We ran MACE-MPA-0 (machine-learned potential) on V4NiGa in Cmmm, No. 65 (remark: doubtful: the cell is unstable against strain in DFT) and found that its bulk modulus K is 148 GPa.

When Ba2Sc2Si2O in I4/mmm, No. 139 is calculated with HSE06, the calculated energy band gap is 0.00 eV.